First-principles data

AlIn₂P₃ in Imm2 (lattice fixed to that of In₂AlAs₃) was studied in r2SCAN, where its electron effective mass m* equals 0.09 m₀.

BiO₅Ru in P1 was studied in r²SCAN+rVV10, where its electron effective mass m* equals 2.60 m₀.

AcBr₂I in Cmcm was studied in TASK, where its electron effective mass m* equals 0.70 m₀.

Within r2SCAN, Cd₂Mg₂STe₃ in Amm2 is found to have an electron effective mass m* of 0.18 m₀.